First-principles data

[r²SCAN+rVV10] AsOF (Cc): cv at 298 K = 0.537 J g⁻¹ K⁻¹
[DFT-r2SCAN] Sr2CoN2 (I4/mmm): cv at 298 K = 0.408 J g⁻¹ K⁻¹
[DFT-r2SCAN] CuGaTeS (Cc): cv at 298 K = 0.318 J g⁻¹ K⁻¹
[DFT-r2SCAN] Ca2MnAs2 (Ibam): cv at 298 K = 0.415 J g⁻¹ K⁻¹
[r²SCAN+U] MgV2O2F6 (P1): cv at 298 K = 0.786 J g⁻¹ K⁻¹
[DFT-r2SCAN] orthorhombic bismuth triborate: cv at 298 K = 0.397 J g⁻¹ K⁻¹
[DFT-r2SCAN] sodium zinc orthosilicate (Pna2_1): cv at 298 K = 0.728 J g⁻¹ K⁻¹
[r²SCAN+rVV10] NaAg3HfSe4 (P-43m): cv at 298 K = 0.257 J g⁻¹ K⁻¹
[r²SCAN+U] Y2MnSnO6 (R3): cv at 298 K = 0.446 J g⁻¹ K⁻¹
[DFT-r2SCAN] lithium strontium orthosilicate (P3_121): cv at 298 K = 0.718 J g⁻¹ K⁻¹
[r²SCAN+U] MgV2O4 (I4_1/a): cv at 298 K = 0.671 J g⁻¹ K⁻¹
[r²SCAN+rVV10] demicheleite-(I) (bismuth sulfoiodide): cv at 298 K = 0.195 J g⁻¹ K⁻¹
[r²SCAN+rVV10] vacancy-ordered double perovskite cesium hexachlorotitanate: cv at 298 K = 0.402 J g⁻¹ K⁻¹
[r²SCAN+rVV10] NaLaSe2 (R-3m): cv at 298 K = 0.302 J g⁻¹ K⁻¹
[DFT-r2SCAN] CuPtF6 (Cc): cv at 298 K = 0.438 J g⁻¹ K⁻¹
[r²SCAN+U] α-nickel(II) pyrophosphate (P2_1/c): cv at 298 K = 0.611 J g⁻¹ K⁻¹
[r²SCAN+rVV10] GaAlSb2 (I-42d): cv at 298 K = 0.273 J g⁻¹ K⁻¹
[r²SCAN+rVV10] AgSbP2S6 (P-1): cv at 298 K = 0.446 J g⁻¹ K⁻¹
[r²SCAN+rVV10] InGaAs2 (I-42d): cv at 298 K = 0.280 J g⁻¹ K⁻¹
[DFT-r2SCAN] Ca2Ti3O8 (C2/m): cv at 298 K = 0.695 J g⁻¹ K⁻¹
[DFT-r2SCAN] BaAl4As2O12 (I4/m): cv at 298 K = 0.533 J g⁻¹ K⁻¹
[DFT-r2SCAN] monoclinic Li6PS5I: cv at 298 K = 0.767 J g⁻¹ K⁻¹
[DFT-r2SCAN] Ag3CrO4F (P-43m): cv at 298 K = 0.407 J g⁻¹ K⁻¹
[DFT-r2SCAN] LuAP perovskite: cv at 298 K = 0.359 J g⁻¹ K⁻¹
[DFT-r2SCAN] Ba4MnGa2S6F4 (Cmce): cv at 298 K = 0.387 J g⁻¹ K⁻¹
[DFT-r2SCAN] GaAl2N3 (Cm): cv at 298 K = 0.570 J g⁻¹ K⁻¹
[DFT-r2SCAN] Ba2ZnGe2OS6 (P-42_1m): cv at 298 K = 0.385 J g⁻¹ K⁻¹
[r²SCAN+rVV10] indium(III) selenide (C2/m): cv at 298 K = 0.258 J g⁻¹ K⁻¹
[r²SCAN+rVV10] iodosyl trifluoride (P2_12_12_1): cv at 298 K = 0.507 J g⁻¹ K⁻¹
[r²SCAN+rVV10] KMgSb (P4/nmm): cv at 298 K = 0.387 J g⁻¹ K⁻¹
[r²SCAN+rVV10] Sb2Si3O9 (P6_3/m): cv at 298 K = 0.491 J g⁻¹ K⁻¹
[DFT-r2SCAN] Mg2SnF6 (P-31m): cv at 298 K = 0.681 J g⁻¹ K⁻¹